First-principles data

compound & symmetry & system & theory & remark & result & experimental value \\
\hline
Bi2InSbTe6 & Pm & sheet, 2 layers & PBE+D3(BJ) & - & cleaving energy 0.5 J/m^2 & - \\
MgPb$_2$S$_2$Se & No. 139 & - & r2SCAN+rVV10 & - & electron band mass 0.27 m_e & - \\
Ra3BiMn3N3 & Fmmm & - & r2SCAN & - & crystal density 8.05 g/cm3; decomposition energy ΔE$_d$ (compound minus competing phases) 155 meV/atom; E$_{coh}$ 3.64 eV atom⁻¹ & - \\
Ba$_2$SrBN$_3$ & No. 123 & - & r2SCAN+rVV10 & - & ΔH$_f$ -1.1 eV atom⁻¹ & - \\
CP2O3NF3 & P1 & - & r2SCAN+D4 & - & ΔH$_f$ -1.8 eV atom⁻¹ & - \\
Lu$_2$ZrN$_2$S$_2$ & No. 187 & - & vdW-DF-cx & - & direction-averaged hole mass m$_h$ (harmonic mean) 0.232 m_e & - \\
Ba$_2$(OH)$_4$·3H$_2$O & No. 6 & - & r2SCAN+rVV10 & - & crystal density 3.37 g/cm3; decomposition energy ΔE$_d$ (compound minus competing phases) 44 meV/atom; E$_{coh}$ 4.04 eV atom⁻¹ & - \\
CsKMg$_2$F$_6$ & No. 225 & - & r2SCAN & - & ΔH$_f$ -3.5 eV atom⁻¹ & - \\
ZrSnTe & P4/nmm & - & r2SCAN+rVV10 & - & crystal density 7.71 g/cm3; decomposition energy ΔE$_d$ (compound minus competing phases) -51 meV/atom; E$_{coh}$ 4.81 eV atom⁻¹; DOS at the Fermi level 0.22 per eV per atom & density 7.826 g/cm³ (tetragonal, calculated from X-ray cell) \\
CeNiSn & No. 216 & - & PBE & - & crystal density 7.72 g/cm3; E$_{coh}$ 4.73 eV atom⁻¹ & - \\
Hf$_2$TaC$_3$ & No. 164 & - & PBEsol & without LO-TO splitting & highest phonon wavenumber at q = 0 (without LO–TO splitting) 660 cm-1 & - \\
Ba$_2$CuTcO$_6$ & No. 225 & - & r2SCAN & - & crystal density 6.67 g/cm3; E$_{coh}$ 5.22 eV atom⁻¹; DOS at the Fermi level 0.63 per eV per atom & - \\